DFT results

calcite-type scandium borate (space group R3̄c, No. 167) by full matrix elements in PBEsol, on HSE06's bands => μ_n computed using full matrix elements 20 cm² V⁻¹ s⁻¹